Calculated properties

ordered Hf₀.₂₅Ti₀.₇₅O₂ (I-42m, No. 121) by PBE => cell volume (24 atoms) 250.8 Å³
Bi₂SbGaTe₆ (R3m, No. 160) by r2SCAN+D3(BJ)-ATM => cell volume V (hexagonal axes) 978.1 Å³, number of atoms in the cell 30, volume per atom 32.60 Å³
AuIn₂ (I4/mcm, No. 140) by LDA => unit cell volume (12 atoms) 252.2 Å³, volume per atom 21.02 Å³
Na₃Fe₅O₉ (P1, No. 1) by r2SCAN+U => cell volume V (Z = 1) 236.6 Å³
cristobalite-type phosphorus oxynitride (I2₁2₁2₁, No. 24) by r2SCAN => volume of the conventional unit cell 148.6 Å³, number of atoms in the cell 12, volume per atom 12.38 Å³
Cs₃Rh₂O₆ (R-3, No. 148) by r2SCAN => unit cell volume (hexagonal axes) 1290 Å³, number of atoms in the cell 66, volume per atom 19.54 Å³
cubic ReO3 (Pm-3m) by r2SCAN => unit-cell volume 52.60 Å³, number of formula units Z 1, volume per atom 13.15 Å³
titania-II (Pbcn, No. 60) by HSE06 => unit cell volume 121.6 Å³, number of formula units Z 4, volume per atom 10.13 Å³